LDA gives pyrochlore Lu2Ge2O7 (Fd-3m) a cell volume (88 atoms) of 918.7 Å³.